DFT results

- AgHTe (#11): HSE (remark: doubtful: it relaxed to a cell whose proportions differ from the given one's by over 8%) unit-cell volume 148.3 Å³, number of formula units Z 2
- scandium nickel silicide (Sc₄NiSi₈) (#25): r²SCAN conventional cell volume (13 atoms) 211.0 Å³, volume per atom 16.23 Å³
- Cu₃SeS (#146): vdW-DF3-opt2 unit cell volume (hexagonal axes, Z = 3) 234.9 Å³
- Ti₃(CN₂)N₃ (#47): r²SCAN cell volume V (9 atoms) 103.8 Å³
- cadmium tin sulfide (CdSn₄S₅) (#139): MACE-MPA-0 (machine-learned potential) unit-cell volume (Z = 2) 517.1 Å³
- Re2B (P63/mmc): r²SCAN unit cell volume (6 atoms) 71.76 Å³, volume per atom 11.96 Å³
- Li-Tc-Sn compound LiTcSn₄ (#140): r²SCAN+rVV10 volume of the unit cell (24 atoms) 501.8 Å³
- rutile IrO₂: r²SCAN cell volume (6 atoms) 64.56 Å³
- Sr-Bi compound SrBi₂ (#11): r²SCAN+rVV10 volume of the unit cell 202.9 Å³, number of formula units Z 2
- cesium rubidium iron oxide (CsRb₃Fe₂O₄) (#38): GGA-PBEsol cell volume (20 atoms) 461.6 Å³, volume per atom 23.08 Å³
- Sr-Ir-Rh compound Sr₂Ir₃Rh (#166): r²SCAN unit cell volume (hexagonal axes) 341.7 Å³, number of atoms in the cell 18
- Ta-Os compound TaOs₃ (#221): vdW-DF-cx unit cell volume 59.51 Å³, number of atoms in the cell 4